First-principles data

According to BEEF-vdW, a Pd atom occupying a Pt lattice site (PdPt) in NaPt3O4 [Pm-3n] (1 in every 12 substituted) has a density of states within about 0.4 eV of the Fermi level of 0.339 states/eV per atom.